Calculated properties

With rev-vdW-DF2, we obtain for 3R-MoS2 (#160) a cell volume V (hexagonal axes, 9 atoms) of 160.0 Å³ and a volume per atom of 17.78 Å³.
With r²SCAN, we obtain for Au4CoMg3 (#139) a unit cell volume of 264.7 Å³ and a number of formula units Z of 2.
Calculations on Hf2TiO6 (Cc) with r²SCAN yield a volume of the unit cell (Z = 4) of 393.1 Å³.
Calculations on Al4Fe3Pd (#139) with r²SCAN yield a cell volume of 207.4 Å³ and a number of formula units Z of 2.
With GGA-PBEsol, we obtain for FeSe (#194) a unit cell volume of 59.29 Å³ and a number of formula units Z of 2.
With r²SCAN, we obtain for Ba4Pt3Rh (#164) a conventional cell volume (8 atoms) of 241.0 Å³.
With r2SCANh, we obtain for IrLa8Nb7O48Ti7W (#1) a conventional cell volume of 902.9 Å³ and a number of atoms in the cell of 72.
With r²SCAN, we obtain for CaRhSi (Pnma) a unit cell volume (12 atoms) of 215.0 Å³ and a volume per atom of 17.92 Å³.
Calculations on S2Se4Sn2Ta (#156) with r2SCAN+rVV10 yield a volume of the unit cell of 215.7 Å³ and a number of atoms in the cell of 9.
With r²SCAN, we obtain for Gd15YO20Se4 (Pm) a unit cell volume (Z = 1) of 638.8 Å³.
With GGA-PBEsol, we obtain for AlInPSb (#160) a conventional cell volume (hexagonal axes) of 647.3 Å³ and a number of atoms in the cell of 24.
Calculations on Cd5Se4Te (#139) with HSE yield a conventional cell volume of 481.3 Å³ and a number of atoms in the cell of 20.